First-principles data

Task: estimate the r2SCAN+SOC result for free holes in InBi3Se6 (R3m) (remark: The undoped crystal's own electrons and holes change the coefficient by 10 μV/K or more up to 10¹⁸ per cm³ at 300 K, up to 10¹⁹ at 600 K and up to 10²⁰ at 900 K, and the second set's often at heavier doping and lower temperature too. Those values, of which some even have their sign reversed, hang on the gap, and on giving electrons and holes the same relaxation time. r2SCAN usually makes a gap too narrow. HSE06 gives these bands a gap of 0.29 eV).
Answer: peak relaxation-time-normalized power factor at 300 K with S at least 100 μV K⁻¹ in absolute value 2.0 ×10¹⁰ W/(m K² s)

Task: estimate the HSE06+SOC result for electrons in Ag2GeTeO6 (R3).
Answer: maximum power factor divided by relaxation time at 300 K 2.3 ×10¹⁰ W/(m K² s), maximum power factor divided by relaxation time at 600 K 6.3 ×10¹⁰ W/(m K² s) and maximum power factor divided by relaxation time at 900 K 11 ×10¹⁰ W/(m K² s)

Q: What does r2SCAN+SOC give for free holes in CaZn3C4O12 (R32)?
A: The maximum power factor divided by relaxation time at 300 K is 11 ×10¹⁰ W/(m K² s), the maximum power factor divided by relaxation time at 600 K is 21 ×10¹⁰ W/(m K² s) and the maximum power factor divided by relaxation time at 900 K is 28 ×10¹⁰ W/(m K² s).

Q: What does r2SCAN+SOC give for n-type conduction in WLa2N4 (Fddd)?
A: The maximum power factor divided by relaxation time at 300 K is 3.1 ×10¹⁰ W/(m K² s), the maximum power factor divided by relaxation time at 600 K is 8.4 ×10¹⁰ W/(m K² s) and the maximum power factor divided by relaxation time at 900 K is 15 ×10¹⁰ W/(m K² s).

Task: estimate the HSE06+SOC result for free holes in ordered Mg0.25Hg0.25Zn0.5S (I-42m).
Answer: peak relaxation-time-normalized power factor at 300 K with S at least 100 μV K⁻¹ in absolute value 16 ×10¹⁰ W/(m K² s)

Task: estimate the HSE06+SOC result for free holes in AgBaAs (P6_3/mmc).
Answer: peak relaxation-time-normalized power factor at 300 K with S at least 100 μV K⁻¹ in absolute value 2.6 ×10¹⁰ W/(m K² s)

Q: What does r2SCAN+SOC give for free holes in ordered MgSnAs0.5P1.5 (C2)?
A: The maximum power factor divided by relaxation time at 300 K is 14 ×10¹⁰ W/(m K² s), the maximum power factor divided by relaxation time at 600 K is 43 ×10¹⁰ W/(m K² s) and the maximum power factor divided by relaxation time at 900 K is 69 ×10¹⁰ W/(m K² s).

Task: estimate the r2SCAN+SOC result for holes in CaCl2·2H2O (Pbcn).
Answer: maximum power factor divided by relaxation time at 300 K 26 ×10¹⁰ W/(m K² s), maximum power factor divided by relaxation time at 600 K 30 ×10¹⁰ W/(m K² s) and maximum power factor divided by relaxation time at 900 K 26 ×10¹⁰ W/(m K² s)

Q: What does HSE06+SOC give for holes in CaP (P-62m)?
A: The maximum power factor divided by relaxation time at 300 K is 5.7 ×10¹⁰ W/(m K² s), the maximum power factor divided by relaxation time at 600 K is 16 ×10¹⁰ W/(m K² s) and the maximum power factor divided by relaxation time at 900 K is 28 ×10¹⁰ W/(m K² s).

Task: estimate the r2SCAN+SOC result for n-type conduction in AlAuSe2 (P4_2/m).
Answer: maximum power factor divided by relaxation time at 300 K 14 ×10¹⁰ W/(m K² s), maximum power factor divided by relaxation time at 600 K 39 ×10¹⁰ W/(m K² s) and maximum power factor divided by relaxation time at 900 K 67 ×10¹⁰ W/(m K² s)

Q: What does r2SCAN+SOC give for electrons in WO3 (Pbcm)?
A: The maximum power factor divided by relaxation time at 300 K is 11 ×10¹⁰ W/(m K² s), the maximum power factor divided by relaxation time at 600 K is 28 ×10¹⁰ W/(m K² s) and the maximum power factor divided by relaxation time at 900 K is 50 ×10¹⁰ W/(m K² s).

Task: estimate the r2SCAN+SOC result for n-type conduction in PtMgY2O6 (P2_1/c).
Answer: maximum power factor divided by relaxation time at 300 K 13 ×10¹⁰ W/(m K² s), maximum power factor divided by relaxation time at 600 K 23 ×10¹⁰ W/(m K² s) and maximum power factor divided by relaxation time at 900 K 24 ×10¹⁰ W/(m K² s)

Q: What does r2SCAN+SOC give for n-type conduction in ordered Sr0.5Ca0.5HfO3 (Imm2)?
A: The maximum power factor divided by relaxation time at 300 K is 4.2 ×10¹⁰ W/(m K² s), the maximum power factor divided by relaxation time at 600 K is 16 ×10¹⁰ W/(m K² s) and the maximum power factor divided by relaxation time at 900 K is 36 ×10¹⁰ W/(m K² s).

Q: What does HSE06+SOC give for n-type conduction in GaTaO4 (gallium orthotantalate) (C2/m)?
A: The maximum power factor divided by relaxation time at 300 K is 14 ×10¹⁰ W/(m K² s), the maximum power factor divided by relaxation time at 600 K is 30 ×10¹⁰ W/(m K² s) and the maximum power factor divided by relaxation time at 900 K is 39 ×10¹⁰ W/(m K² s).

Task: estimate the r2SCAN+SOC result for free holes in ordered Sb2Se0.75S2.25 (P-1) (remark: The undoped crystal's own electrons and holes change the coefficient by 10 μV/K or more up to 10¹⁸ per cm³ at 900 K, and the second set's often at heavier doping and lower temperature too. Those values hang on the gap, and on giving electrons and holes the same relaxation time. r2SCAN usually makes a gap too narrow. In the DFT code and without spin-orbit coupling, HSE06 gives these bands a gap of 1.68 eV).
Answer: maximum power factor divided by relaxation time at 300 K 7.7 ×10¹⁰ W/(m K² s), maximum power factor divided by relaxation time at 600 K 15 ×10¹⁰ W/(m K² s) and maximum power factor divided by relaxation time at 900 K 19 ×10¹⁰ W/(m K² s)

Task: estimate the HSE06+SOC result for free holes in ScYO2S (P4mm).
Answer: maximum power factor divided by relaxation time at 300 K 41 ×10¹⁰ W/(m K² s), maximum power factor divided by relaxation time at 600 K 87 ×10¹⁰ W/(m K² s) and maximum power factor divided by relaxation time at 900 K 110 ×10¹⁰ W/(m K² s)

Q: What does HSE06+SOC give for holes in BeZnGe2As4 (I-42m)?
A: The peak relaxation-time-normalized power factor at 300 K with S at least 100 μV K⁻¹ in absolute value is 6.0 ×10¹⁰ W/(m K² s) and the peak relaxation-time-normalized power factor at 600 K with S at least 100 μV K⁻¹ in absolute value is 27 ×10¹⁰ W/(m K² s).

Q: What does HSE06+SOC give for free holes in ordered Al2CSe0.5S0.5 (I-4)?
A: The maximum power factor divided by relaxation time at 300 K is 24 ×10¹⁰ W/(m K² s), the maximum power factor divided by relaxation time at 600 K is 68 ×10¹⁰ W/(m K² s) and the maximum power factor divided by relaxation time at 900 K is 110 ×10¹⁰ W/(m K² s).

Q: What does r2SCAN+SOC give for n-type conduction in BeMgSe2 (Cm)?
A: The maximum power factor divided by relaxation time at 300 K is 9.4 ×10¹⁰ W/(m K² s), the maximum power factor divided by relaxation time at 600 K is 25 ×10¹⁰ W/(m K² s) and the maximum power factor divided by relaxation time at 900 K is 44 ×10¹⁰ W/(m K² s).

Task: estimate the r2SCAN+SOC result for n-type conduction in La2Si2O7 (lanthanum pyrosilicate) (C2/m).
Answer: maximum power factor divided by relaxation time at 300 K 3.4 ×10¹⁰ W/(m K² s), maximum power factor divided by relaxation time at 600 K 8.6 ×10¹⁰ W/(m K² s) and maximum power factor divided by relaxation time at 900 K 13 ×10¹⁰ W/(m K² s)

Q: What does r2SCAN+SOC give for free holes in sillenite-type TiBi12O20?
A: The maximum power factor divided by relaxation time at 300 K is 12 ×10¹⁰ W/(m K² s), the maximum power factor divided by relaxation time at 600 K is 22 ×10¹⁰ W/(m K² s) and the maximum power factor divided by relaxation time at 900 K is 28 ×10¹⁰ W/(m K² s).

Q: What does HSE06+SOC give for n-type conduction in ScAgSe2 (P-3m1)?
A: The maximum power factor divided by relaxation time at 300 K is 14 ×10¹⁰ W/(m K² s), the maximum power factor divided by relaxation time at 600 K is 44 ×10¹⁰ W/(m K² s) and the maximum power factor divided by relaxation time at 900 K is 79 ×10¹⁰ W/(m K² s).

Q: What does HSE06+SOC give for free holes in ZnCu2GeSe2S2 (Pmn2_1)?
A: The maximum power factor divided by relaxation time at 300 K is 6.8 ×10¹⁰ W/(m K² s), the maximum power factor divided by relaxation time at 600 K is 21 ×10¹⁰ W/(m K² s) and the maximum power factor divided by relaxation time at 900 K is 38 ×10¹⁰ W/(m K² s).

Q: What does r2SCAN+SOC give for free holes in double perovskite NbInCa2O6?
A: The maximum power factor divided by relaxation time at 300 K is 18 ×10¹⁰ W/(m K² s), the maximum power factor divided by relaxation time at 600 K is 20 ×10¹⁰ W/(m K² s) and the maximum power factor divided by relaxation time at 900 K is 20 ×10¹⁰ W/(m K² s).

Q: What does r2SCAN+SOC give for free holes in PdZnTeO6 (P-31c)?
A: The maximum power factor divided by relaxation time at 300 K is 28 ×10¹⁰ W/(m K² s), the maximum power factor divided by relaxation time at 600 K is 38 ×10¹⁰ W/(m K² s) and the maximum power factor divided by relaxation time at 900 K is 39 ×10¹⁰ W/(m K² s).

Task: estimate the r2SCAN+SOC result for n-type conduction in Th3P4 (trithorium tetraphosphide) (I-43d) (remark: The undoped crystal's own electrons and holes change the coefficient by 10 μV/K or more up to 10¹⁹ per cm³ at 600 K and up to 10¹⁹ at 900 K, and the second set's often at heavier doping and lower temperature too. Those values hang on the gap, and on giving electrons and holes the same relaxation time. r2SCAN usually makes a gap too narrow. HSE06 gives these bands a gap of 0.55 eV).
Answer: peak relaxation-time-normalized power factor at 600 K with S at least 100 μV K⁻¹ in absolute value 12 ×10¹⁰ W/(m K² s) and peak relaxation-time-normalized power factor at 900 K with S at least 100 μV K⁻¹ in absolute value 26 ×10¹⁰ W/(m K² s)

Q: What does HSE06+SOC give for electrons in Ca2Si5N8 (Cc)?
A: The maximum power factor divided by relaxation time at 300 K is 3.0 ×10¹⁰ W/(m K² s), the maximum power factor divided by relaxation time at 600 K is 7.9 ×10¹⁰ W/(m K² s) and the maximum power factor divided by relaxation time at 900 K is 13 ×10¹⁰ W/(m K² s).

Task: estimate the r2SCAN+SOC result for free holes in Mo2ULi2O10 (P-1) (remark: The holes are so heavy that they may hop rather than move in bands, which the calculation assumes).
Answer: maximum power factor divided by relaxation time at 300 K 3.7 ×10¹⁰ W/(m K² s), maximum power factor divided by relaxation time at 600 K 2.4 ×10¹⁰ W/(m K² s) and maximum power factor divided by relaxation time at 900 K 1.8 ×10¹⁰ W/(m K² s)

Q: What does HSE06+SOC give for free holes in Ca2BN2H (Pnma)?
A: The peak relaxation-time-normalized power factor at 300 K with S at least 100 μV K⁻¹ in absolute value is 11 ×10¹⁰ W/(m K² s).

Q: What does r2SCAN+SOC give for free holes in Sr-celsian (strontium aluminosilicate) (C2/c) (remark: The holes are so heavy that they may hop rather than move in bands, which the calculation assumes)?
A: The maximum power factor divided by relaxation time at 300 K is 4.2 ×10¹⁰ W/(m K² s), the maximum power factor divided by relaxation time at 600 K is 4.0 ×10¹⁰ W/(m K² s) and the maximum power factor divided by relaxation time at 900 K is 5.1 ×10¹⁰ W/(m K² s).

Task: estimate the r2SCAN+SOC result for electrons in Ba2MgSbAs (Cmc21).
Answer: maximum power factor divided by relaxation time at 300 K 5.0 ×10¹⁰ W/(m K² s) and maximum power factor divided by relaxation time at 900 K 27 ×10¹⁰ W/(m K² s)

Q: What does HSE06+SOC give for n-type conduction in ordered Hg0.5Cd0.5Te (R3m)?
A: The maximum power factor divided by relaxation time at 300 K is 0.68 ×10¹⁰ W/(m K² s), the maximum power factor divided by relaxation time at 600 K is 2.0 ×10¹⁰ W/(m K² s) and the maximum power factor divided by relaxation time at 900 K is 3.8 ×10¹⁰ W/(m K² s).